{"formula": "Ba7Fe7F34", "sg": "No. 12", "xc": "r2SCAN+U", "nearest-neighbour Fe–F distance [Å]": 1.91, "nearest-neighbour Ba–F distance [Å]": 2.60}
{"formula": "MgAu3In5", "sg": "C2/c", "xc": "DFT (r2SCAN)", "nearest-neighbour Mg–Au distance [Å]": 2.79, "nearest-neighbour Au–In distance [Å]": 2.80}
{"formula": "YNiCu", "sg": "No. 51", "xc": "DFT (r2SCAN)", "Ni–Ni nearest-neighbor distance [Å]": 2.31, "nearest-neighbour Ni–Cu distance [Å]": 2.37, "nearest-neighbour Y–Ni distance [Å]": 2.92}
{"formula": "LaCu4Si2", "sg": "No. 65", "xc": "DFT (r2SCAN)", "nearest-neighbour Cu–Si distance [Å]": 2.38, "nearest-neighbour La–Cu distance [Å]": 3.18}
{"formula": "Mg8ZnGa2", "sg": "No. 12", "xc": "DFT (r2SCAN)", "nearest-neighbour Mg–Ga distance [Å]": 2.77, "nearest-neighbour Mg–Zn distance [Å]": 2.78}
{"formula": "Cs2HgFeBr6", "sg": "No. 139", "xc": "r2SCAN+U+rVV10", "nearest-neighbour Fe–Br distance [Å]": 2.52, "nearest-neighbour Hg–Br distance [Å]": 2.52, "nearest-neighbour Cs–Br distance [Å]": 3.91}
{"formula": "La5Cu2Ag", "sg": "I4/mcm", "xc": "DFT (r2SCAN)", "Cu–Cu nearest-neighbor distance [Å]": 2.54, "nearest-neighbour La–Cu distance [Å]": 3.02, "nearest-neighbour La–Ag distance [Å]": 3.29}
{"formula": "LiAlOS", "sg": "No. 26", "xc": "DFT (r2SCAN)", "nearest-neighbour Al–O distance [Å]": 1.76, "nearest-neighbour Li–O distance [Å]": 2.13, "nearest-neighbour Al–S distance [Å]": 2.24}
{"formula": "Rb2CaGeBr6", "sg": "No. 225", "xc": "r2SCAN+rVV10", "nearest-neighbour Ge–Br distance [Å]": 2.75, "nearest-neighbour Ca–Br distance [Å]": 2.82, "nearest-neighbour Rb–Br distance [Å]": 3.93}
{"formula": "BaYSi2", "sg": "No. 63", "xc": "DFT (r2SCAN)", "Si–Si nearest-neighbor distance [Å]": 2.41, "nearest-neighbour Y–Si distance [Å]": 3.04, "nearest-neighbour Ba–Si distance [Å]": 3.37}
{"formula": "Co2NpBr8", "sg": "No. 12", "xc": "r2SCAN+U+rVV10", "nearest-neighbour Co–Br distance [Å]": 2.31, "nearest-neighbour Np–Br distance [Å]": 2.78}
{"formula": "La6Ge2N", "sg": "No. 14", "xc": "DFT (r2SCAN)", "nearest-neighbour La–N distance [Å]": 2.57, "nearest-neighbour La–Ge distance [Å]": 3.09}
{"formula": "TlNiNpSe3", "sg": "P21/m", "xc": "r2SCAN+rVV10", "nearest-neighbour Ni–Se distance [Å]": 2.38, "nearest-neighbour Np–Se distance [Å]": 2.84, "nearest-neighbour Tl–Se distance [Å]": 3.27}
{"formula": "GeSi", "sg": "No. 187", "xc": "DFT (r2SCAN)", "Si–Si nearest-neighbor distance [Å]": 2.37, "nearest-neighbour Ge–Si distance [Å]": 2.40}
{"formula": "Ni6ZnIn", "sg": "P4/mmm", "xc": "DFT (r2SCAN)", "Ni–Ni nearest-neighbor distance [Å]": 2.48, "nearest-neighbour Ni–Zn distance [Å]": 2.48, "nearest-neighbour Ni–In distance [Å]": 2.57}
{"formula": "Ba2YPd3Sb4", "sg": "P-4m2", "xc": "r2SCAN+rVV10", "nearest-neighbour Pd–Sb distance [Å]": 2.71, "nearest-neighbour Y–Sb distance [Å]": 2.96, "nearest-neighbour Ba–Sb distance [Å]": 3.61}
{"formula": "Sr2PtInO6", "sg": "No. 225", "xc": "DFT (r2SCAN)", "nearest-neighbour Pt–O distance [Å]": 1.96, "nearest-neighbour In–O distance [Å]": 2.09, "nearest-neighbour Sr–O distance [Å]": 2.86}
{"formula": "La2MgPd4Sb3", "sg": "No. 115", "xc": "DFT (r2SCAN)", "nearest-neighbour Pd–Sb distance [Å]": 2.60, "nearest-neighbour Mg–Pd distance [Å]": 2.67, "nearest-neighbour La–Sb distance [Å]": 3.38}
{"formula": "CsAg2IBr2", "sg": "No. 11", "xc": "r2SCAN+rVV10", "nearest-neighbour Ag–Br distance [Å]": 2.68, "nearest-neighbour Ag–I distance [Å]": 2.88, "nearest-neighbour Cs–Br distance [Å]": 3.61}
{"formula": "V2Mo", "sg": "I4/mmm", "xc": "DFT (r2SCAN)", "nearest-neighbour V–Mo distance [Å]": 2.62}
{"formula": "Fe2Rh5Pt", "sg": "I4/mmm", "xc": "DFT (r2SCAN)", "nearest-neighbour Fe–Rh distance [Å]": 2.68, "nearest-neighbour Rh–Pt distance [Å]": 2.68, "Rh–Rh nearest-neighbor distance [Å]": 2.68}
{"formula": "antiperovskite Sc3AlC", "xc": "DFT (r2SCAN)", "nearest-neighbour Sc–C distance [Å]": 2.25, "nearest-neighbour Sc–Al distance [Å]": 3.18}
{"formula": "BaSn4Sb2", "sg": "No. 166", "xc": "r2SCAN+rVV10", "nearest-neighbour Sn–Sb distance [Å]": 2.94, "nearest-neighbour Ba–Sb distance [Å]": 3.54}
{"formula": "LaPt4Sn12", "sg": "No. 204", "xc": "DFT (r2SCAN)", "nearest-neighbour Pt–Sn distance [Å]": 2.67, "nearest-neighbour La–Sn distance [Å]": 3.59}